Calculated properties

Calculations on the (C_Si + N_O) complex in α-quartz SiO2 (P3221) with PBE0 (remark: C_Si–N_O(+2) has rearranged away from the named sites) yield an E_bind (C_Si^+ + N_O^+ -> (C_Si–N_O)^2+, energy cost of separating the pair) of 1.74 eV.
Calculations on the (133) facet of ordered Ta0.5Nb1.5Ni (Fmm2) (no spin) with r²SCAN yield a specific surface energy of 2.80 J m-2.
Calculations on W3Pd2 (I4/mmm) with r²SCAN yield a formation energy from the elements of 0.16 eV per atom.
Calculations on BaBi2O4 (C2/m) with r2SCAN+rVV10 yield a depth of the monolayer conduction band minimum below the vacuum level of 1.29 eV, a geometric thickness of one layer (without vdW radii) of 7.11 Å, a basal spacing of the crystal of 9.80 Å and a minimum interatomic separation between neighbouring layers of 3.44 Å.
With r²SCAN, we obtain for Au2ZnSn2 (P21/m) a single-crystal elastic constant C11 of 85.2 GPa, a single-crystal elastic constant C12 of 56.7 GPa, a single-crystal elastic constant C13 of 62.9 GPa, a single-crystal elastic constant C22 of 98.5 GPa, a single-crystal elastic constant C23 of 80.8 GPa and a single-crystal elastic constant C33 of 109 GPa.
Calculations on Ca3AsP (P21/c) (at 600 K) with r2SCAN+rVV10 yield a lattice component of thermal conductivity (κ_l) of 1.3 W m-1 K-1, an isotope-pure lattice thermal conductivity (LTC) of 1.3 W m-1 K-1, a κ_L at 100 nm grain size of 1.2 W m-1 K-1, a lattice thermal diffusivity α_L of 0.84 mm²/s, an isochoric heat capacity per unit volume of 1.55 MJ/(m³ K) and a heat-capacity-weighted anharmonic phonon linewidth as a percentage of frequency of 3.7.
With r2SCAN with HSE06 band edges, we obtain for O vacancy in SrLaGa3O7 (Cmm2) (site 4d at 0.15 0 0.81, in the growth that favours it most) (remark: further charges may be stable) a formation energy E_f of the defect with charge +1 for a Fermi level at the top of the valence band of -2.02 eV and a formation energy E_f of the defect with charge 0 for a Fermi level at the top of the valence band of 0.65 eV.
Calculations on Y3Mg3RhPd2 (P-62m) with r²SCAN yield an unscreened free-electron (Drude) plasma energy of 3.18 eV, a minimum unscreened ħω_p over polarizations of 2.75 eV, a lowest plasmon frequency of 11.28 eV, a Q_LSP (−ε′/ε″) at 633 nm of 0.68, a percentage of solar radiation absorbed by an opaque slab of 37 % and a T_lum (film thickness 10 nm) of 39 %.
Calculations on La2Zn3Al5 (P-4m2) with r²SCAN yield a number of electrons in occupied 3p states per Al atom of 2.3 and an occupied Al 3p band center relative to the Fermi level of -3.12 eV.
With r²SCAN, we obtain for ordered K0.5Li0.5F (P4/nmm) a nearest-neighbour bond length d(Li–F) of 1.86 Å and a nearest-neighbour bond length d(K–F) of 2.64 Å.
Calculations on Sr2US4 (Pbam) with r2SCAN+rVV10 yield a Bader volume averaged over Sr sites of 19.1 Å3, a Bader volume averaged over U sites of 19.9 Å3 and a Bader volume averaged over S sites of 32.0 Å3.
Calculations on BaSrAg2 (Amm2) with r²SCAN yield a R at λ = 450 nm of 53 %, a R at λ = 550 nm of 49 %, a R at λ = 633 nm of 56 % and a R at λ = 650 nm of 57 %.
Calculations on CaRh3Zn2 (P6/mmm) with r²SCAN yield a N(E_F) of 0.83 per eV per atom.
Calculations on hole carriers in Sc3InS6 (R3) with HSE06+SOC yield a maximum PF/τ at 300 K with a Seebeck coefficient of at least 100 μV/K in magnitude of 7.6 ×10¹⁰ W/(m K² s).
With r2SCAN+rVV10, we obtain for Na3Pr2TbTe6 (C2/m) a nearest-neighbour bond length d(Tb–Te) of 3.11 Å, a nearest-neighbour bond length d(Pr–Te) of 3.19 Å and a nearest-neighbour bond length d(Na–Te) of 3.20 Å.
Calculations on Sc2O2Se (P63/mmc) (at 600 K) with r²SCAN yield a lattice thermal conductivity along the a axis within a single 100 nm grain of 5.2 W m-1 K-1, a κ_L ∥ b (within one 100 nm grain) of 5.2 W m-1 K-1 and a lattice thermal conductivity along the c axis within a single 100 nm grain of 4.9 W m-1 K-1.
Calculations on the (C_S + F_S) complex in molybdenite (MoS2) (P63/mmc) with HSE yield an E_bind (Fermi level at the valence band maximum, energy cost of separating the pair) of 0.13 eV, an E_bind (Fermi level in the middle of the gap, energy cost of separating the pair) of 0.91 eV, an E_bind (Fermi level at the conduction band minimum, energy cost of separating the pair) of 0.87 eV and an E_bind (neutral pair from neutral constituents, energy cost of separating the pair) of 0.69 eV.
Calculations on Hf5Fe4Rh (P4/mmm) with r²SCAN yield a number of electrons in occupied 5d states per Hf atom of 3.1, an occupied Hf 5d band center relative to the Fermi level of -2.52 eV, a number of electrons in occupied 3d states per Fe atom of 6.9, an occupied Fe 3d band center relative to the Fermi level of -1.67 eV, a number of electrons in occupied 4d states per Rh atom of 8.3 and an occupied Rh 4d band center relative to the Fermi level of -3.49 eV.
Calculations on a (001) thin film of Sr5Sn2 (about 8 Å thick, with Pb for the outermost Sn) with GGA-PBEsol yield an average nearest-neighbor distance ⟨d_NN⟩ of 3.318 Å, a vertical distance between the top and bottom atoms of 6.982 Å and a nearest-neighbor distance between a substituted site and the rest of the film of 3.248 Å.
With optB86b-vdW, we obtain for Ge6STe5 (P-3m1) (remark: doubtful: it includes the strain energy of another functional's geometry) a formation energy from the elements of -0.16 eV per atom.
With r2SCAN+rVV10, we obtain for C20H24Cl4N2O4Pd (P-1) an electron effective mass at 2° from the normal to the ab plane of 7.0 m_0 and a m_e* at 14° from a of 38 m_0.
With r2SCAN+rVV10, we obtain for Rb3Tl3PuBr8 (R-3m) a μ_0M of 0.12 T.
With r²SCAN, we obtain for CuBe2GaS4 (I-42m) a powder SHG coefficient of 1.38 pm/V, a largest second-harmonic generation d coefficient for all-parallel polarisations of 1.88 pm/V and a Miller's rule coefficient Δ of 0.011 pm/V.
With r²SCAN, we obtain for Mg2TaPt3Sb3 (Cc) a V_zz at the Ta nucleus of -1.70 ×10²¹ V/m², an asymmetry parameter of the electric field gradient at Ta of 0.76, a Ta quadrupolar coupling constant C_Q (absolute value) of 130 MHz and a highest nuclear quadrupole resonance frequency of tantalum of 26.2 MHz.
With HSE, we obtain for the (010) facet of TiIr (Cmcm) (8.2 Å film) (remark: doubtful: the cells may differ in a second way, such as a distortion that only some of them made, so their differences needn't come from the stated change) a mean density of states in a window of roughly ±0.4 eV centred on E_F of 0.616 states/eV per atom.
Calculations on the (100) facet of Mg6Bi2PN (Fm-3m) (half a plane of Bi termination above Mg) with r²SCAN yield an electron work function of 3.88 eV.
With r²SCAN, we obtain for Ca3Ir2Ge3 (Cmcm) a Re ε_r at 633 nm wavelength of -0.28 and an optical dielectric constant (imaginary part, 633 nm) of 14.
With r²SCAN, we obtain for Au3Al2 (Pnma) a ρλ along the worst axis of 25.2 ×10⁻¹⁶ Ω m².
With r²SCAN, we obtain for Mo3Co2Ni (P-6m2) (on the lattice of Mo3Ru2Ni) a c44 of 47.11 GPa and a maximum local spin moment of 1.572 μ_B.
Calculations on hole carriers in Pb2(SeO4)F2 (C2/c) with r2SCAN+SOC yield a thermopower at 600 K for a doping level of 1e+18 cm⁻³ of 658 μV/K, a thermopower at 600 K for a doping level of 1e+19 cm⁻³ of 460 μV/K, a thermopower at 600 K for a doping level of 1e+20 cm⁻³ of 262 μV/K and a thermopower at 600 K for a doping level of 1e+21 cm⁻³ of 78 μV/K.
Calculations on spinel CuCr2Se4 with r²SCAN yield a Bader volume averaged over Cu sites of 14.8 Å3, a Bader volume averaged over Cr sites of 10.6 Å3 and a Bader volume averaged over Se sites of 25.9 Å3.
Calculations on CdInCrS4 (Imma) with r2SCAN shifted to the HSE06 gap yield a theoretical offset of the absorption onset above the band gap of 0.33 eV, a direct-transition absorption onset at α = 10 × 10⁴ cm⁻¹ of 3.06 eV, a coefficient of direct absorption for 589 nm light of 0.00 per μm and an ideal solar conversion efficiency of a 0.5 micron thick PV cell without phonon-assisted absorption of 7.7 %.